Simulation summary

Sc3Se4 in R-3m
functional: r²SCAN+rVV10
worst-axis ρ_0λ: 427 ×10⁻¹⁶ Ω m²

LaRhCu in P-6m2
functional: r2SCAN
worst-axis ρ_0λ: 26.7 ×10⁻¹⁶ Ω m²

Co6Ga5Ge in Cmmm
functional: r2SCAN
worst-axis ρ_0λ: 19.7 ×10⁻¹⁶ Ω m²

Pd2Au3Bi2 in P-1
functional: r2SCAN
worst-axis ρ_0λ: 19.7 ×10⁻¹⁶ Ω m²

Ta2VMo6 in C2/m
functional: r2SCAN
worst-axis ρ_0λ: 11.1 ×10⁻¹⁶ Ω m²

La2MgPt2Al3 in Cm
functional: r2SCAN
worst-axis ρ_0λ: 24.6 ×10⁻¹⁶ Ω m²

Pd5AuBi4 in I4
functional: r2SCAN
worst-axis ρ_0λ: 17.4 ×10⁻¹⁶ Ω m²

Li4La3Ge4 in Immm
functional: r2SCAN
worst-axis ρ_0λ: 60.9 ×10⁻¹⁶ Ω m²

Y4As3Te in Pmmm
functional: r²SCAN+rVV10
worst-axis ρ_0λ: 31.8 ×10⁻¹⁶ Ω m²

Sr3ScHf2O9 in P-3m1
functional: r2SCAN
worst-axis ρ_0λ: 56.0 ×10⁻¹⁶ Ω m²
spin polarization of the current: -99 %

ordered CaZn2In1.5Al0.5 in P-4m2
functional: r2SCAN
worst-axis ρ_0λ: 15.6 ×10⁻¹⁶ Ω m²

Zr5Sn2Ge2 in Cmce
functional: r2SCAN
worst-axis ρ_0λ: 39.3 ×10⁻¹⁶ Ω m²

Sc2Co5GeB2 in P4/mbm
functional: r2SCAN
worst-axis ρ_0λ: 42.7 ×10⁻¹⁶ Ω m²
spin polarization of the current: 96 %

KEuS2 in R-3m
functional: r²SCAN+rVV10
worst-axis ρ_0λ: 269 ×10⁻¹⁶ Ω m²
spin polarization of the current: 100 %

MgRh6B5 in C2/m
functional: r2SCAN
worst-axis ρ_0λ: 33.9 ×10⁻¹⁶ Ω m²

AsP in C2/m
functional: r²SCAN+rVV10
worst-axis ρ_0λ: 390 ×10⁻¹⁶ Ω m²

Ca2Zn6Sn3 in P-62m
functional: r2SCAN
worst-axis ρ_0λ: 46.4 ×10⁻¹⁶ Ω m²

Er2FeC4 in Ibam
functional: r2SCAN
worst-axis ρ_0λ: 906 ×10⁻¹⁶ Ω m²

Ca2Mg3Pt2Sn in Cm
functional: r2SCAN
worst-axis ρ_0λ: 50.7 ×10⁻¹⁶ Ω m²

CaAu10Zn2 in Fmmm
functional: r2SCAN
worst-axis ρ_0λ: 16.7 ×10⁻¹⁶ Ω m²

PdPt5Zn2 in Pbam
functional: r2SCAN
worst-axis ρ_0λ: 8.53 ×10⁻¹⁶ Ω m²

La6NiRu2 in C2/m
functional: r2SCAN
worst-axis ρ_0λ: 35.1 ×10⁻¹⁶ Ω m²
spin polarization of the current: 10 %

Ca2MgRh4Ge3 in P-4m2
functional: r2SCAN
worst-axis ρ_0λ: 20.9 ×10⁻¹⁶ Ω m²

La2ZrPt4Ga3 in P-4m2
functional: r2SCAN
worst-axis ρ_0λ: 96.8 ×10⁻¹⁶ Ω m²

LaMg2Al in Cmcm
functional: r2SCAN
worst-axis ρ_0λ: 44.8 ×10⁻¹⁶ Ω m²

Y3NiIr2Al3 in P-62m
functional: r2SCAN
worst-axis ρ_0λ: 33.1 ×10⁻¹⁶ Ω m²

ZnIn2Bi in P4/mmm
functional: r²SCAN+rVV10
worst-axis ρ_0λ: 13.7 ×10⁻¹⁶ Ω m²

CePaCo2P2 in P-3m1
functional: r2SCAN
worst-axis ρ_0λ: 64.2 ×10⁻¹⁶ Ω m²

LaMg2SnGe in I4mm
functional: r2SCAN
worst-axis ρ_0λ: 25.3 ×10⁻¹⁶ Ω m²

Fe5Si in P4/mmm
functional: r2SCAN
worst-axis ρ_0λ: 12.3 ×10⁻¹⁶ Ω m²
spin polarization of the current: 59 %

Y2PdPt3Al4 in P-4m2
functional: r2SCAN
worst-axis ρ_0λ: 28.3 ×10⁻¹⁶ Ω m²

Ag3Pd3Te8 in R-3m
functional: r²SCAN+rVV10
worst-axis ρ_0λ: 23.0 ×10⁻¹⁶ Ω m²